Within r²SCAN+rVV10, Ag2CdGeTe4 in I-4 is found to have an average phonon frequency of the Ag atoms of 79 1/cm, an average phonon frequency of the Cd atoms of 95 1/cm, an average phonon frequency of the Ge atoms of 175 1/cm and an average phonon frequency of the Te atoms of 108 1/cm.